Computed values

Er2Ru2Pb (Cmmm) was studied in r2SCAN (remark: 4f moments left out; the magnetic order is undecided), where its net magnetic moment per formula unit equals 0.00 μB.